Simulation summary

rock-salt TiN in Fm-3m
functional: DFT (LDA)
volume of the conventional unit cell (Z = 4): 72.83 Å³
volume per atom: 9.104 Å³

Pb2Bi2Te5 in Cm
functional: DFT-PBEsol
volume of the conventional unit cell: 627.1 Å³
number of atoms in the cell: 18

zeta-Mn2N in Pbcn
functional: DFT-PBEsol
volume of the conventional unit cell: 110.9 Å³
number of formula units Z: 4

As1 Fe1 N1 Sb1 in R3m, rhombohedral
functional: DFT (LDA)
remark: doubtful
volume of the conventional unit cell (hexagonal axes, 12 atoms): 177.9 Å³

Ba1 P1 Ru1 in P4/nmm, tetragonal
functional: MACE-MPA-0 (machine-learned potential)
volume of the conventional unit cell: 161.7 Å³
number of atoms in the cell: 6

Ni5 Se1 Ta3 in P4/nmm, tetragonal
functional: r²SCAN+rVV10
volume of the conventional unit cell: 252.7 Å³
number of atoms in the cell: 18

Ag1 Cu1 Ga2 O4 in P-6m2, hexagonal
functional: DFT-r2SCAN
volume of the conventional unit cell (Z = 1): 91.84 Å³

N1 W3 in P6322, hexagonal
functional: DFT-r2SCAN
volume of the conventional unit cell (Z = 2): 105.7 Å³
volume per atom: 13.22 Å³

C6 Ge2 Si3 Sn1 in P1, triclinic
functional: HSEsol
volume of the conventional unit cell (12 atoms): 142.4 Å³

CsCrVCl6 in P312
functional: DFT-HSE06
volume of the conventional unit cell (Z = 1): 274.0 Å³

Cr2 O3 in P6322, hexagonal
functional: r²SCAN+U
volume of the conventional unit cell: 96.40 Å³
number of atoms in the cell: 10

Au7 Si1 in Fm-3m, cubic
functional: vdW-DF-cx
volume of the conventional unit cell (Z = 4): 552.7 Å³
volume per atom: 17.27 Å³

InAsAl2P4 in P3m1
functional: DFT (LDA)
volume of the conventional unit cell (Z = 1): 172.1 Å³

As1 P1 Se3 Y4 in P-6m2, hexagonal
functional: PET-MAD-S 1.6 (machine-learned potential)
volume of the conventional unit cell (9 atoms): 249.7 Å³

C15 ZrZn2
functional: SevenNet-0 (machine-learned potential)
volume of the conventional unit cell: 407.7 Å³
number of formula units Z: 8
volume per atom: 16.99 Å³

rock-salt PbTe in Fm-3m, cubic
functional: GFN1-xTB (tight binding)
volume of the conventional unit cell: 241.3 Å³
number of atoms in the cell: 8

AlGaP2 in P-4m2
functional: MACE-MPA-0 (machine-learned potential)
volume of the conventional unit cell: 83.28 Å³
number of formula units Z: 1

B1 N1 Ni1 in P-3m1, trigonal
functional: DFT-r2SCAN
volume of the conventional unit cell (6 atoms): 52.38 Å³
volume per atom: 8.730 Å³

Ir2 Te2 Y7 in Imm2, orthorhombic
functional: MACE-MPA-0 (machine-learned potential)
volume of the conventional unit cell (22 atoms): 594.0 Å³

Al1 Cu2 Ti1 in P4/mmm, tetragonal
functional: DFT-HSE06
volume of the conventional unit cell: 55.31 Å³
number of atoms in the cell: 4

Br2 C1 Sc2 in P-3m1, trigonal
functional: optB86b-vdW
volume of the conventional unit cell: 99.00 Å³
number of atoms in the cell: 5

Cu1 Ga1 Hg1 Se3 in C2221, orthorhombic
functional: DFT-r2SCAN
volume of the conventional unit cell (24 atoms): 580.3 Å³

Cd1 P1 Pb1 Sb1 in R3m, rhombohedral
functional: RPBE
volume of the conventional unit cell (hexagonal axes, Z = 3): 419.5 Å³

As2 Ba2 Mn2 O1 in C2/m, monoclinic
functional: DFT-r2SCAN
volume of the conventional unit cell: 323.4 Å³
number of formula units Z: 2